| Compound | Space group | Case | Method | Remark | Result |
|---|---|---|---|---|---|
| rhombohedral Rh4P4Se3S | R3 | - | HLE16 | - | hole mass (harmonic mean over directions) 0.380 m_e |
| monoclinic FeIr2Pt intermetallic | P2/m | - | r²SCAN | - | field gradient Vzz (Fe) 2.72 ×10²¹ V/m² |
| rhombohedral yttrium sulfide (Y3S2) | R-3m | - | r²SCAN | - | reflectance (450 nm) 37 %; reflectance (550 nm) 52 %; reflectance (633 nm) 55 %; reflectance (650 nm) 55 % |
| trigonal TlGeVI6 | P312 | - | r2SCAN+U+rVV10 | - | electrons per atom (filled shells, Tl 6s) 1.9; band centre from the valence band top (filled shells, Tl 6s) -4.27 eV; electrons per atom (filled shells, Tl 6p) 1.0; electrons per atom (filled shells, Ge 4s) 1.8; band centre from the valence band top (filled shells, Ge 4s) -7.12 eV; electrons per atom (filled shells, Ge 4p) 2.0 |
| W4MoAl | P4/mmm | - | OFR2 | - | density of states within about 0.2 eV of the Fermi level 1.064 states/eV per atom |
| HfCuZnSn | Pmmm | - | r²SCAN | - | absorption of a small sphere in water (400 to 700 nm) 13 μm²/μm³; absorption of a small sphere in water (700 to 1350 nm) 6.4 μm²/μm³ |
| tetragonal Ba2Au5Ga intermetallic | I4mm | - | r²SCAN | - | interband ε2 (3 eV) 6.9; interband ε2 (5 eV) 5.2 |
| monoclinic rubidium zirconium molybdenum oxide (Rb8ZrMo6O24) | C2/m | - | r²SCAN | - | field gradient Vzz (Zr) -5.40 ×10²¹ V/m²; field gradient's asymmetry (Zr) 0.76; quadrupole coupling size (Zr) 23.0 MHz; highest NQR line (Zr) 6.33 MHz |
| orthorhombic GaGeSi3As | P2_12_12_1 | - | r2SCANh | - | net magnetic moment 0.00 μB/atom |
| triclinic Ca4P6O19 | P-1 | sodium at the calcium position, on the 2i (0.19, 0.01, 0.63) site | r2SCAN with HSE06 band edges | further charges may be stable | zero phonon line (electron capture at charge 0) 5.45 eV; relaxation energy (electron capture at charge 0) 1.96 eV; mean phonon energy (electron capture at charge 0) 80 meV; lower bound on the Huang Rhys factor (electron capture at charge 0) 24.4; classical barrier to nonradiative capture (electron capture at charge 0) 1.57 eV; emission peak if radiative (electron capture at charge 0) 3.50 eV |
| orthorhombic BaIn2Ga4 intermetallic | Immm | - | r²SCAN | - | colour CIELAB (L*) 85; colour CIELAB (a*) -1; colour CIELAB (b*) 1; colour CIELAB (C*) 1 |
| LaSb (100)/CaF2 (111) interface | - | - | r2SCAN+rVV10 | - | shortest distance across 2.48 Å; interface dipole 0.847 eV |
| monoclinic SnGe2SiTe4S4 | P2 | - | SCAN+rVV10 | doubtful: it includes the strain energy of another functional's geometry | formation energy -0.24 eV/atom |
| tetragonal niobium nickel silicide (NbNi2Si2) | I4/mmm | - | GGA-PBEsol | - | lowest optical phonon at the zone centre (negative if imaginary) 161.2 cm⁻¹ |
| δ′-Ti2N | I41/amd | Ag substituting for Ti, 1 in 20 | r²SCAN | - | lattice constant a 4.148 Å; lattice constant c 8.869 Å; mean distance from the doped site to its 3 nearest neighbours 2.430 Å; change in volume per atom 1.113 % |
| monoclinic La4Ru2Au intermetallic | Cc | - | r²SCAN | - | mean Bader basin volume (La) 24.7 Å³; mean Bader basin volume (Ru) 29.5 Å³; mean Bader basin volume (Au) 32.6 Å³ |
| monoclinic Cu2ZrTeSeS | C2/m | - | HSE06 with spin–orbit coupling | - | undoped conductivity over relaxation time (best conducting, 600 K) 0.015 ×10¹⁸ per Ω m s; undoped conductivity over relaxation time (best conducting, 900 K) 0.24 ×10¹⁸ per Ω m s; undoped conductivity over relaxation time (second, 600 K) 0.0040 ×10¹⁸ per Ω m s; undoped conductivity over relaxation time (second, 900 K) 0.066 ×10¹⁸ per Ω m s; undoped conductivity over relaxation time (third, 600 K) 0.0017 ×10¹⁸ per Ω m s; undoped conductivity over relaxation time (third, 900 K) 0.026 ×10¹⁸ per Ω m s |
| orthorhombic scandium gallium aluminum nitride (Sc2Ga3AlN6) | Cmmm | (010) slab, slab thickness = 6.4 Å | PET-OMat-S (machine-learned potential) | - | surface energy 0.76 J/m2 |
| monoclinic GaAlO3 | - | gallium vacancy | r2SCAN with HSE06 band edges | - | unpaired electrons (charge +2) 1; unpaired electrons (charge +1) 2; unpaired electrons (charge 0) 3; unpaired electrons (charge -2) 1; unpaired electrons (charge -3) 0.00 |
| AcAlSeO6 | P312 | - | r²SCAN | - | volume 12.6 Å³/atom |
| orthorhombic barium aluminum germanide (Ba7Al4Ge9) | Fmm2 | (131) slab | r²SCAN | - | surface energy 0.63 J/m2 |
| monoclinic strontium yttrium scandium telluride (SrYScTe4) | P2/m | - | r2SCAN with spin–orbit coupling | The undoped crystal's own electrons and holes change the coefficient by 10 μV/K or more up to 10¹⁸ per cm³ at 600 K and up to 10¹⁹ at 900 K, and the second set's often at heavier doping and lower temperature too. Those values hang on the gap, and on giving electrons and holes the same relaxation time. r2SCAN usually makes a gap too narrow. HSE06 gives these bands a gap of 0.73 eV | undoped Seebeck coefficient (third, 300 K) 13 μV/K; undoped Seebeck coefficient (third, 600 K) -58 μV/K; undoped Seebeck coefficient (third, 900 K) -94 μV/K |
| Ge2SiC | R3m | S substituting for C, 25% S | GGA-PBEsol | - | density of states within about 0.4 eV of the Fermi level 0.200 states/eV per atom |
| Rb2SbBr5 | I4mm | - | r2SCAN+rVV10 | - | quadrupole coupling size (Sb) 222 MHz; highest NQR line (Sb) 66.5 MHz |